DFT results

We ran GGA-PBEsol on ErCu4Zn (#216) (remark: another spin order may be lower) and found that its magnetic moment is 2.63 μB per formula unit. When SrAl2C2 (#164) is calculated with r2SCANh, the magnetic moment is 0.00 μB per formula unit. When VNi (#123) is calculated with r²SCAN, the magnetic moment is 0.00 μB per formula unit. When Ti2MoCo (#225) is calculated with r²SCAN, the magnetic moment is 0.17 μB per formula unit. When Gd2Te5 (Cmcm) is calculated with r2SCAN+rVV10 (remark: the magnetic order is undecided), the magnetic moment is 0.00 μB per formula unit. We ran PBE+U on Ca5HfMn4O15 (#166) and found that its magnetic moment is 0.00 μB per formula unit. When Sr6Rh (#62) is calculated with r2SCAN+D3 (remark: the magnetic order is undecided), the magnetic moment is 0.48 μB per formula unit. When Ba2InCoO5 (#74) is calculated with PBE+U, the magnetic moment is 0.00 μB per formula unit. When HfZrMn4 (F-43m) is calculated with AM05 (remark: another spin order may be lower), the magnetic moment is 2.76 μB per formula unit. We ran LDA on Sr2FeRuO6 (#225) (remark: other calculations of this phase find no net moment) and found that its magnetic moment is 6.05 μB per formula unit. We ran r²SCAN on Rb2AuI4 (#123) and found that its magnetic moment is 0.00 μB per formula unit. When RbHClF (Cm) is calculated with GGA-PBEsol, the magnetic moment is 0.00 μB per formula unit. We ran r²SCAN on La3MgBi5 (P63/mcm) and found that its magnetic moment is 0.00 μB per formula unit. When BaMoO3 (#127) is calculated with r2SCAN+U, the magnetic moment is 0.00 μB per formula unit. We ran HISS on GdCuOSe (#129) (remark: other calculations of this phase find no net moment) and found that its magnetic moment is 7.0 μB per formula unit. When Ba5IrPtIn (#46) is calculated with r²SCAN, the magnetic moment is 0.00 μB per formula unit.